Calculated properties

tetragonal lanthanum oxytelluride in I4/mmm was studied in r2SCAN+rVV10, where its work of adhesion to Al(111) (r2SCAN+rVV10) equals 0.43 J m-2, its interface energy with Al(111) (r2SCAN+rVV10) equals 1.55 J m-2 and its r2SCAN+rVV10 wetting ratio with Al(111) equals 0.196.